Calculated properties

DFT-r2SCAN run on PtScP (No. 62) finished: minimum Pt–P interatomic distance = 2.40 Å, minimum Sc–P interatomic distance = 2.68 Å
r²SCAN+rVV10 run on Sr6AsP2 (No. 58) finished: minimum Sr–P interatomic distance = 3.02 Å, minimum Sr–As interatomic distance = 3.08 Å
DFT-r2SCAN run on GaIn3 (No. 123) finished: minimum In–Ga interatomic distance = 3.15 Å, first-neighbor distance r(In–In) = 3.19 Å
DFT-r2SCAN run on Pd2Sr2Si (No. 15) finished: minimum Pd–Si interatomic distance = 2.51 Å, minimum Sr–Pd interatomic distance = 3.14 Å
DFT-r2SCAN run on RhYC2 (No. 38) finished: first-neighbor distance r(C–C) = 1.34 Å, minimum Rh–C interatomic distance = 2.06 Å, minimum Y–C interatomic distance = 2.71 Å
r²SCAN+rVV10 run on InTl9Te6 (No. 87) finished: minimum In–Te interatomic distance = 2.97 Å, minimum Tl–Te interatomic distance = 3.17 Å
DFT-r2SCAN run on InTl4F5 (No. 79) finished: minimum In–F interatomic distance = 2.16 Å, minimum Tl–F interatomic distance = 2.55 Å
r²SCAN+rVV10 run on MgHg2Se2S (Cmc21) finished: minimum Mg–S interatomic distance = 2.44 Å, minimum Hg–S interatomic distance = 2.57 Å, minimum Mg–Se interatomic distance = 2.57 Å
r²SCAN+rVV10 run on MgY6Se8 (No. 225) finished: minimum Mg–Se interatomic distance = 2.78 Å, minimum Y–Se interatomic distance = 2.85 Å
DFT-r2SCAN run on Au3Ag (No. 139) finished: minimum Ag–Au interatomic distance = 2.90 Å, first-neighbor distance r(Au–Au) = 2.90 Å
DFT-r2SCAN run on Ir3Mn (No. 25) finished: first-neighbor distance r(Ir–Ir) = 2.68 Å, minimum Mn–Ir interatomic distance = 2.68 Å
DFT-r2SCAN run on Pt2CeBaAs2 (No. 164) finished: minimum Pt–As interatomic distance = 2.51 Å, minimum Ce–Pt interatomic distance = 3.15 Å, minimum Ba–As interatomic distance = 3.42 Å
DFT-r2SCAN run on Ni4La2SbP3 (No. 115) finished: minimum Ni–P interatomic distance = 2.32 Å, minimum Ni–Sb interatomic distance = 2.45 Å, minimum La–Ni interatomic distance = 3.05 Å
DFT-r2SCAN run on InK3F6 (No. 14) finished: minimum In–F interatomic distance = 2.08 Å, minimum K–F interatomic distance = 2.55 Å
DFT-r2SCAN run on Ag2Ni7La3 (No. 166) finished: first-neighbor distance r(Ni–Ni) = 2.51 Å, minimum Ni–Ag interatomic distance = 2.65 Å, minimum La–Ni interatomic distance = 2.91 Å, minimum La–Ag interatomic distance = 3.00 Å
DFT-r2SCAN run on GaInCu2O4 (No. 164) finished: minimum Cu–O interatomic distance = 1.84 Å, minimum Ga–O interatomic distance = 2.04 Å, minimum In–O interatomic distance = 2.14 Å
DFT-r2SCAN run on GaZnAu3 (No. 11) finished: minimum Au–Ga interatomic distance = 2.61 Å, minimum Au–Zn interatomic distance = 2.61 Å
r²SCAN+rVV10 run on InBaAsO (No. 26) finished: minimum In–O interatomic distance = 2.14 Å, minimum Ba–O interatomic distance = 2.58 Å, minimum In–As interatomic distance = 2.60 Å
DFT-r2SCAN run on Cr3SrK2H12 (No. 166) finished: minimum Cr–H interatomic distance = 1.72 Å, minimum Sr–H interatomic distance = 2.42 Å, minimum K–H interatomic distance = 2.61 Å
r²SCAN+rVV10 run on InYbRbTe3 (No. 63) finished: minimum In–Te interatomic distance = 2.77 Å, minimum Yb–Te interatomic distance = 3.17 Å, minimum Rb–Te interatomic distance = 3.69 Å
DFT-r2SCAN run on SrCoZn3 (Pm-3m) finished: minimum Co–Zn interatomic distance = 2.32 Å, minimum Sr–Zn interatomic distance = 3.28 Å
DFT-r2SCAN run on YZnIn6 (P4/mmm) finished: minimum Zn–In interatomic distance = 3.11 Å, first-neighbor distance r(In–In) = 3.15 Å, minimum Y–In interatomic distance = 3.30 Å
r²SCAN+rVV10 run on ScNaCs2P2 (No. 72) finished: minimum Sc–P interatomic distance = 2.60 Å, minimum Na–P interatomic distance = 2.94 Å, minimum Cs–Na interatomic distance = 3.66 Å
DFT-r2SCAN run on Ga7NiLa2 (No. 99) finished: minimum Ni–Ga interatomic distance = 2.35 Å, first-neighbor distance r(Ga–Ga) = 2.48 Å, minimum La–Ga interatomic distance = 3.21 Å